HSE12s predicts that Zr2S in P-3m1, No. 164 has a cell volume V of 60.01 Å³ and a number of formula units Z of 1.

DFT-r2SCAN predicts that TiRuBi2O6 in R-3m, No. 166 has a cell volume V (hexagonal axes, Z = 3) of 384.9 Å³ and a volume per atom of 12.83 Å³.

DFT-PBE predicts that ZnBe3SSe3 in R3m, No. 160 has a cell volume V (hexagonal axes) of 433.0 Å³ and a number of formula units Z of 3.

DFT-PBE predicts that Pb2SbVO6 in Pmm2, No. 25 has a cell volume V of 161.7 Å³ and a number of formula units Z of 1.

DFT-PBE gives SiSn in P6_3mc, No. 186 a cell volume V (4 atoms) of 111.5 Å³.

DFT-r2SCAN gives TiTa3B8 in P6/mmm a cell volume V (Z = 1) of 107.5 Å³.

DFT (LDA) predicts that Zn3SrS4 in P4/mmm, No. 123 has a cell volume V (Z = 1) of 147.5 Å³.

HISS predicts that Ag4PtPd4 in I4/mmm, No. 139 has a cell volume V of 288.1 Å³ and a number of formula units Z of 2.